Computed values

[r2SCAN+rVV10] SrSbF (P21/m): calculated band gap in the presence of spin-orbit coupling = 0.00 eV
[r2SCAN meta-GGA] intermetallic ZrRhPtZn (I4̄m2): bulk modulus = 192 GPa
[r2SCAN meta-GGA] calcium gallium tin oxide (Ca₃Ga₃Sn₂O₁₂) (Ia3̄d): cell volume per atom = 12.5 Å³/atom
[DFT (PBEsol)] Pd₄La₂CaSrAs₄ (C2/m): speed of sound (longitudinal, polycrystalline) = 4.298 km s⁻¹, transverse acoustic velocity vT in polycrystalline form = 2.221 km s⁻¹, elastic-constant Debye temperature TD = 265.0 K